Crystal & Symmetry & Functional & Result \\
\hline
Na4PuMo4O16 & I41/a, no. 88 & r2SCAN+U & principal EFG component Vzz at the Na site 1.05 ×10²¹ V/m²; electric field gradient asymmetry η at the sodium nucleus 0.46; absolute value of the nuclear quadrupole coupling constant of sodium 2.64 MHz; frequency of the uppermost Na NQR line 1.37 MHz; principal EFG component Vzz at the Mo site 3.98 ×10²¹ V/m²; electric field gradient asymmetry η at the molybdenum nucleus 0.98 \\
Ba12SrAg6 & Im-3, no. 204 & r²SCAN & principal EFG component Vzz at the Ba site -3.04 ×10²¹ V/m²; electric field gradient asymmetry η at the barium nucleus 0.47; absolute value of the nuclear quadrupole coupling constant of barium 17.3 MHz; frequency of the uppermost Ba NQR line 8.99 MHz; principal EFG component Vzz at the Sr site 0.00 ×10²¹ V/m²; principal EFG component Vzz at the Ag site 7.86 ×10²¹ V/m² \\
Ba3InP3 & Pnma, no. 62 & r2SCAN+rVV10 & principal EFG component Vzz at the In site -6.18 ×10²¹ V/m²; electric field gradient asymmetry η at the indium nucleus 0.35; absolute value of the nuclear quadrupole coupling constant of indium 115 MHz; frequency of the uppermost In NQR line 19.1 MHz \\
K3Bi2(AsO4)3 & C2/c, no. 15 & r²SCAN & principal EFG component Vzz at the Bi site -18.5 ×10²¹ V/m²; electric field gradient asymmetry η at the bismuth nucleus 0.24; absolute value of the nuclear quadrupole coupling constant of bismuth 188 MHz; frequency of the uppermost Bi NQR line 31.2 MHz \\
NiBr3 & R-3, no. 148 & r2SCAN+U+rVV10 & principal EFG component Vzz at the Ni site 0.42 ×10²¹ V/m²; electric field gradient asymmetry η at the nickel nucleus 0.00; absolute value of the nuclear quadrupole coupling constant of nickel 1.63 MHz; frequency of the uppermost Ni NQR line 0.815 MHz; principal EFG component Vzz at the Br site -31.8 ×10²¹ V/m²; electric field gradient asymmetry η at the bromine nucleus 0.74 \\
Ba2Te3O8 & C2/c & r2SCAN+rVV10 & principal EFG component Vzz at the Ba site 6.83 ×10²¹ V/m²; electric field gradient asymmetry η at the barium nucleus 0.29; absolute value of the nuclear quadrupole coupling constant of barium 39.0 MHz; frequency of the uppermost Ba NQR line 19.8 MHz \\
SmAg(C2O4)(SO4)·2H2O & P21/c & r2SCAN+rVV10 & principal EFG component Vzz at the Ag site -10.3 ×10²¹ V/m²; electric field gradient asymmetry η at the silver nucleus 0.70; principal EFG component Vzz at the S site -1.87 ×10²¹ V/m²; electric field gradient asymmetry η at the sulfur nucleus 0.21; absolute value of the nuclear quadrupole coupling constant of sulfur 3.13 MHz; frequency of the uppermost S NQR line 1.58 MHz \\
Ti5CrGa2 & P-4m2, no. 115 & r²SCAN & principal EFG component Vzz at the Cr site 2.14 ×10²¹ V/m²; electric field gradient asymmetry η at the chromium nucleus 0.26; absolute value of the nuclear quadrupole coupling constant of chromium 7.75 MHz; frequency of the uppermost Cr NQR line 3.91 MHz; principal EFG component Vzz at the Ga site 2.26 ×10²¹ V/m²; electric field gradient asymmetry η at the gallium nucleus 0.78 \\
FeCr2O8(NO2) & C2/m & r2SCAN+U+rVV10 & principal EFG component Vzz at the Fe site 1.57 ×10²¹ V/m²; electric field gradient asymmetry η at the iron nucleus 0.10; principal EFG component Vzz at the Cr site 1.12 ×10²¹ V/m²; electric field gradient asymmetry η at the chromium nucleus 0.01; absolute value of the nuclear quadrupole coupling constant of chromium 4.08 MHz; frequency of the uppermost Cr NQR line 2.04 MHz \\
Ca3Mg2Cu7 & R-3m, no. 166 & r²SCAN & principal EFG component Vzz at the Mg site -1.00 ×10²¹ V/m²; electric field gradient asymmetry η at the magnesium nucleus 0.00; absolute value of the nuclear quadrupole coupling constant of magnesium 4.83 MHz; frequency of the uppermost Mg NQR line 1.45 MHz \\
SrGeBi & Cmcm & r2SCAN+rVV10 & principal EFG component Vzz at the Sr site -1.13 ×10²¹ V/m²; electric field gradient asymmetry η at the strontium nucleus 0.69; absolute value of the nuclear quadrupole coupling constant of strontium 8.34 MHz; frequency of the uppermost Sr NQR line 1.34 MHz; principal EFG component Vzz at the Ge site -11.1 ×10²¹ V/m²; electric field gradient asymmetry η at the germanium nucleus 0.73 \\
MnRh4CuAl2 & P4/mmm, no. 123 & r²SCAN & principal EFG component Vzz at the Mn site 0.08 ×10²¹ V/m²; electric field gradient asymmetry η at the manganese nucleus 0.19; absolute value of the nuclear quadrupole coupling constant of manganese 0.670 MHz; frequency of the uppermost Mn NQR line 0.200 MHz; principal EFG component Vzz at the Rh site -1.95 ×10²¹ V/m²; electric field gradient asymmetry η at the rhodium nucleus 0.96 \\
Ag7Ga & Fm-3m, no. 225 & r²SCAN & principal EFG component Vzz at the Ga site 0.00 ×10²¹ V/m² \\
Mn4Ge2CN & P-3m1, no. 164 & r²SCAN & principal EFG component Vzz at the N site 0.37 ×10²¹ V/m²; electric field gradient asymmetry η at the nitrogen nucleus 0.63; absolute value of the nuclear quadrupole coupling constant of nitrogen 0.183 MHz; frequency of the uppermost N NQR line 0.166 MHz \\
CaMoRuP2 & I-4m2, no. 119 & r²SCAN & principal EFG component Vzz at the P site 5.48 ×10²¹ V/m²; electric field gradient asymmetry η at the phosphorus nucleus 0.87 \\
NiRu5Ga6 & Immm, no. 71 & r²SCAN & principal EFG component Vzz at the Ni site 2.04 ×10²¹ V/m²; electric field gradient asymmetry η at the nickel nucleus 0.53; absolute value of the nuclear quadrupole coupling constant of nickel 7.98 MHz; frequency of the uppermost Ni NQR line 4.17 MHz \\
LaAg3Au & I4mm, no. 107 & r²SCAN & principal EFG component Vzz at the La site 3.77 ×10²¹ V/m²; electric field gradient asymmetry η at the lanthanum nucleus 0.00; absolute value of the nuclear quadrupole coupling constant of lanthanum 18.8 MHz; frequency of the uppermost La NQR line 4.03 MHz \\
GdScS2I2 & Pmm2 & r2SCAN+rVV10 & principal EFG component Vzz at the Gd site -2.75 ×10²¹ V/m²; electric field gradient asymmetry η at the gadolinium nucleus 0.10; absolute value of the nuclear quadrupole coupling constant of gadolinium 84.6 MHz; frequency of the uppermost Gd NQR line 42.4 MHz; principal EFG component Vzz at the Sc site -0.91 ×10²¹ V/m²; electric field gradient asymmetry η at the scandium nucleus 0.15 \\
Hf2Pt2AlBi & I-42d, no. 122 & r²SCAN & principal EFG component Vzz at the Hf site 11.5 ×10²¹ V/m²; electric field gradient asymmetry η at the hafnium nucleus 0.98; absolute value of the nuclear quadrupole coupling constant of hafnium 938 MHz; frequency of the uppermost Hf NQR line 180 MHz; principal EFG component Vzz at the Al site -0.22 ×10²¹ V/m²; electric field gradient asymmetry η at the aluminum nucleus 0.00 \\
TlNiAsO4 & R-3 & r2SCAN+U & principal EFG component Vzz at the Tl site 1.22 ×10²¹ V/m²; electric field gradient asymmetry η at the thallium nucleus 0.00; principal EFG component Vzz at the Ni site -0.10 ×10²¹ V/m²; electric field gradient asymmetry η at the nickel nucleus 0.06; absolute value of the nuclear quadrupole coupling constant of nickel 0.393 MHz; frequency of the uppermost Ni NQR line 0.197 MHz \\
La4CoSnBi & Cmcm & r²SCAN & principal EFG component Vzz at the Bi site -6.35 ×10²¹ V/m²; electric field gradient asymmetry η at the bismuth nucleus 0.20; absolute value of the nuclear quadrupole coupling constant of bismuth 64.8 MHz; frequency of the uppermost Bi NQR line 10.8 MHz \\
NaTlZnI4 & P21/m, no. 11 & r2SCAN+rVV10 & principal EFG component Vzz at the Zn site 0.89 ×10²¹ V/m²; electric field gradient asymmetry η at the zinc nucleus 0.14; absolute value of the nuclear quadrupole coupling constant of zinc 2.63 MHz; frequency of the uppermost Zn NQR line 0.786 MHz \\
CaAuSi & Pnma, no. 62 & r²SCAN & principal EFG component Vzz at the Ca site 0.35 ×10²¹ V/m²; electric field gradient asymmetry η at the calcium nucleus 0.56; absolute value of the nuclear quadrupole coupling constant of calcium 0.345 MHz; frequency of the uppermost Ca NQR line 0.071 MHz; principal EFG component Vzz at the Si site 2.79 ×10²¹ V/m²; electric field gradient asymmetry η at the silicon nucleus 0.01 \\
La6Bi2SbSe3 & C2/m, no. 12 & r2SCAN+rVV10 & principal EFG component Vzz at the Bi site 3.34 ×10²¹ V/m²; electric field gradient asymmetry η at the bismuth nucleus 0.08; absolute value of the nuclear quadrupole coupling constant of bismuth 34.0 MHz; frequency of the uppermost Bi NQR line 5.67 MHz; principal EFG component Vzz at the Sb site 1.83 ×10²¹ V/m²; electric field gradient asymmetry η at the antimony nucleus 0.17 \\
TaW7 & R-3m, no. 166 & r²SCAN & principal EFG component Vzz at the Ta site 3.58 ×10²¹ V/m²; electric field gradient asymmetry η at the tantalum nucleus 0.00; absolute value of the nuclear quadrupole coupling constant of tantalum 274 MHz; frequency of the uppermost Ta NQR line 58.8 MHz \\
La2GaSi2 & C2/m, no. 12 & r²SCAN & principal EFG component Vzz at the Ga site -3.68 ×10²¹ V/m²; electric field gradient asymmetry η at the gallium nucleus 0.67; absolute value of the nuclear quadrupole coupling constant of gallium 15.2 MHz; frequency of the uppermost Ga NQR line 8.16 MHz \\
Sr5Al2As6 & Pbam, no. 55 & r2SCAN+rVV10 & principal EFG component Vzz at the Al site 2.26 ×10²¹ V/m²; electric field gradient asymmetry η at the aluminum nucleus 0.00; absolute value of the nuclear quadrupole coupling constant of aluminum 8.00 MHz; frequency of the uppermost Al NQR line 2.40 MHz \\
C10H10CuN6O6 & P-1, no. 2 & r2SCAN+rVV10 & principal EFG component Vzz at the Cu site -7.73 ×10²¹ V/m²; electric field gradient asymmetry η at the copper nucleus 0.67; absolute value of the nuclear quadrupole coupling constant of copper 41.1 MHz; frequency of the uppermost Cu NQR line 22.0 MHz \\
Na2ThBr6 & Pnnm, no. 58 & r2SCAN+rVV10 & principal EFG component Vzz at the Na site -0.12 ×10²¹ V/m²; electric field gradient asymmetry η at the sodium nucleus 0.47; absolute value of the nuclear quadrupole coupling constant of sodium 0.302 MHz; frequency of the uppermost Na NQR line 0.157 MHz; principal EFG component Vzz at the Th site -5.87 ×10²¹ V/m²; electric field gradient asymmetry η at the thorium nucleus 0.61 \\
cubic perovskite RbHgF3 & Pm-3m & r²SCAN & principal EFG component Vzz at the Rb site 0.00 ×10²¹ V/m²; principal EFG component Vzz at the Hg site 0.00 ×10²¹ V/m²; principal EFG component Vzz at the F site 11.3 ×10²¹ V/m²; electric field gradient asymmetry η at the fluorine nucleus 0.00 \\
Ca3Sn2 & P4/mbm, no. 127 & r²SCAN & principal EFG component Vzz at the Sn site -13.6 ×10²¹ V/m²; electric field gradient asymmetry η at the tin nucleus 0.92 \\
Sr2Au4AlSn3 & P-4m2, no. 115 & r²SCAN & principal EFG component Vzz at the Sr site 1.70 ×10²¹ V/m²; electric field gradient asymmetry η at the strontium nucleus 0.64; absolute value of the nuclear quadrupole coupling constant of strontium 12.5 MHz; frequency of the uppermost Sr NQR line 2.02 MHz; principal EFG component Vzz at the Al site -1.33 ×10²¹ V/m²; electric field gradient asymmetry η at the aluminum nucleus 0.00 \\